Calculated properties

We ran PET-OMat-S (machine-learned potential) on Mo<sub>3</sub>B<sub>4</sub> (space group Immm, orthorhombic) (using the Ta<sub>3</sub>B<sub>4</sub> cell parameters) and found that its lowest optical phonon frequency at Γ (imaginary shown as negative) is 73.83 cm^-1.

When Sn<sub>4</sub>AuIr (space group P4/mmm, tetragonal) is calculated with HSE06 hybrid DFT, the lowest optical phonon frequency at Γ (imaginary shown as negative) is 62.93 cm^-1.

When Pb<sub>2</sub>RuNaO<sub>6</sub> (space group R3, rhombohedral) is calculated with HSE06 hybrid DFT (remark: doubtful: it relaxed to a cell whose proportions differ from the given one's by over 8%), the lowest optical phonon frequency at Γ (imaginary shown as negative) is 81.89 cm^-1.

We ran DFT (PBEsol) on Cu<sub>5</sub>ScY<sub>4</sub> (space group P4/mmm, tetragonal) and found that its lowest optical phonon frequency at Γ (imaginary shown as negative) is 48.40 cm^-1.

When LiAg<sub>4</sub>I<sub>5</sub> (space group R-3m, rhombohedral) is calculated with PET-OMat-S (machine-learned potential), the lowest optical phonon frequency at Γ (imaginary shown as negative) is 10.05 cm^-1.

We ran DFT (PBEsol) on ordered Nb<sub>0.5</sub>Ta<sub>0.5</sub>W<sub>2</sub> (space group Cmmm, orthorhombic) and found that its lowest optical phonon frequency at Γ (imaginary shown as negative) is 147.7 cm^-1, its electron-phonon mass enhancement parameter λ is 0.158 and its electron mean free path (EMFP) at room temperature is 28.48 nm.

When ZrPtZn2 (space group Cmcm) is calculated with MACE-MPA-0 (machine-learned potential) (remark: doubtful: it relaxed to a cell whose proportions differ from the given one's by over 8%), the lowest optical phonon frequency at Γ (imaginary shown as negative) is 66.77 cm^-1.

We ran DFT (PBEsol) on TiSiC<sub>2</sub> (space group R3m, rhombohedral) (+2% biaxial strain parallel to (0001)) and found that its lowest optical phonon frequency at Γ (imaginary shown as negative) is 87.20 cm^-1.

When FeAuI<sub>4</sub> (space group I-4, tetragonal) (using the AgFeI<sub>4</sub> cell parameters) is calculated with r2SCAN meta-GGA, the lowest optical phonon frequency at Γ (imaginary shown as negative) is 21.19 cm^-1.

When Pt<sub>2</sub>ScSi<sub>2</sub> (space group I4/mmm, tetragonal) (using the ScNi<sub>2</sub>Si<sub>2</sub> cell parameters) is calculated with HISS, the lowest optical phonon frequency at Γ (imaginary shown as negative) is 75.75 cm^-1.

When Ni<sub>2</sub>Ti (space group Cmcm, orthorhombic) (+2% uniaxial strain parallel to [010]) is calculated with r2SCAN meta-GGA, the lowest optical phonon frequency at Γ (imaginary shown as negative) is 121.1 cm^-1.

When Ag2Sn5 (space group C2/m) is calculated with DFT (PBEsol), the lowest optical phonon frequency at Γ (imaginary shown as negative) is 13.54 cm^-1.

When AlGa<sub>2</sub>BSb<sub>4</sub> (space group P3m1, trigonal) is calculated with PET-OMat-S (machine-learned potential), the lowest optical phonon frequency at Γ (imaginary shown as negative) is 35.39 cm^-1.

We ran rVV10 on ordered Nb<sub>2</sub>CSe<sub>0.5</sub>S<sub>0.5</sub>Te (space group Cm, monoclinic) (+0.5% biaxial strain parallel to (100)) and found that its lowest optical phonon frequency at Γ (imaginary shown as negative) is 88.03 cm^-1.

When Al<sub>3</sub>CuRu<sub>2</sub> (space group Cmmm, orthorhombic) (under 5 GPa pressure) is calculated with DFT (PBEsol), the lowest optical phonon frequency at Γ (imaginary shown as negative) is 139.6 cm^-1.

When CuNb<sub>3</sub> (space group Pm-3n, cubic) is calculated with DFT (PBEsol), the lowest optical phonon frequency at Γ (imaginary shown as negative) is 97.86 cm^-1.